First-principles data

[DD-RSH-CAM] double perovskite Sr₂YSbO₆, lithium-for-strontium substitution (Li_Sr): (+/0) charge transition level above the VBM = 1.57 eV, (+/0) charge transition level below the CBM = 5.76 eV, (0/−) charge transition level above the VBM = 2.00 eV, (0/−) charge transition level below the CBM = 5.32 eV
[HSE] orthorhombic Mg₂OSe (#59), oxygen self-interstitial (Oᵢ) (remark: further charges may be stable): (0/2−) charge transition level above the VBM = 2.29 eV, (0/2−) charge transition level below the CBM = 1.28 eV
[HSE] HfZrO4 (Pc), La on Hf's site next to Ti on Hf's site, an ordered alloy: (0/−) charge transition level above the VBM = 0.81 eV, (0/−) charge transition level below the CBM = 4.78 eV, (−/2−) charge transition level above the VBM = 4.01 eV, (−/2−) charge transition level below the CBM = 1.57 eV, (2−/3−) charge transition level above the VBM = 5.22 eV, (2−/3−) charge transition level below the CBM = 0.37 eV
[r²SCAN+rVV10 with HSE06 band edges] monoclinic Ba₂P₂Se₆ (#14), nitrogen-for-selenium substitution (N_Se), Wyck. 4e, frac. coords [0.15, 0.2, 0.96]: (+/0) charge transition level above the VBM = 0.24 eV, (+/0) charge transition level below the CBM = 2.89 eV, (0/−) charge transition level above the VBM = 0.90 eV, (0/−) charge transition level below the CBM = 2.23 eV
[r²SCAN with HSE06 band edges] AgZn2InS4 (I-42m), N on S's site: (0/−) charge transition level above the VBM = 0.64 eV, (0/−) charge transition level below the CBM = 1.53 eV
[r²SCAN+rVV10 with HSE06 band edges] GeIn2Se (I-42d), terbium dopant on an indium site (remark: further charges may be stable; 4f levels left out): (2+/0) charge transition level above the VBM = 0.02 eV, (2+/0) charge transition level below the CBM = 0.47 eV
[HSE] Ge2As2Se5 (P-3m1), As vacancy (remark: By its imaginary polar vibration the perfect crystal would distort at 0 K, and these numbers are for the undistorted form): (0/−) charge transition level above the VBM = 0.00 eV, (0/−) charge transition level below the CBM = 0.74 eV, (−/2−) charge transition level above the VBM = 0.00 eV, (−/2−) charge transition level below the CBM = 0.74 eV, (2−/3−) charge transition level above the VBM = 0.00 eV, (2−/3−) charge transition level below the CBM = 0.74 eV
[r²SCAN with HSE06 band edges] skutterudite Ge₃Ir₂S₃, fluorine-for-sulfur substitution (F_S), crystallographic site 18f, atomic coordinates (0.03, 0.19, 0.83) (remark: further charges may be stable): (+/−) charge transition level above the VBM = 0.92 eV, (+/−) charge transition level below the CBM = 0.67 eV
[r²SCAN with HSE06 band edges] orthorhombic CdBeS₂ (cadmium beryllium sulfide) (#33), hydrogen at an interstitial site (Hᵢ): (+/−) charge transition level above the VBM = 2.20 eV, (+/−) charge transition level below the CBM = 1.40 eV
[HSE] monoclinic HfS₃ (hafnium sulfide) (#11), nitrogen-for-sulfur substitution (N_S), Wyck. 2e, frac. coords [0.62, 0.25, 0.83]: (+/0) charge transition level above the VBM = 0.17 eV, (+/0) charge transition level below the CBM = 1.80 eV, (0/−) charge transition level above the VBM = 1.25 eV, (0/−) charge transition level below the CBM = 0.72 eV
[DD-RSH-CAM] tetragonal Ca₃BN₃ (#123), antisite nitrogen on the boron sublattice (N_B) (remark: further charges may be stable): (0/−) charge transition level above the VBM = 1.64 eV, (0/−) charge transition level below the CBM = 0.12 eV
[HSE] wurtzite AlN (#186), vacancy–hafnium defect pair (V_N–Hf_Al): (0/−) charge transition level above the VBM = 4.29 eV, (0/−) charge transition level below the CBM = 1.31 eV, (−/2−) charge transition level above the VBM = 4.85 eV, (−/2−) charge transition level below the CBM = 0.75 eV
[PBE0] zircon-type HfSiO₄, vacancy–boron defect pair (V_O–B_Si): (2+/+) charge transition level above the VBM = 0.52 eV, (+/0) charge transition level above the VBM = 5.27 eV, (0/−) charge transition level above the VBM = 6.01 eV
[DD-RSH-CAM] triclinic Ag₃Cu₃P₂S₈ (#1), hydrogen at an interstitial site (Hᵢ): (+/−) charge transition level above the VBM = 1.66 eV, (+/−) charge transition level below the CBM = 1.12 eV
[r²SCAN+rVV10 with HSE06 band edges] Ag2CdSnSe2S2 (Fmm2), N on Se's site: (0/−) charge transition level above the VBM = 0.61 eV, (0/−) charge transition level below the CBM = 0.30 eV
[PBE0] cubic Y2O3 (Ia-3), Ca on Y's site next to a vacancy of Y (remark: the host may rearrange around Ca_Y–v_Y(0); the host may rearrange around Ca_Y–v_Y(-1)): (0/−) charge transition level above the VBM = 1.51 eV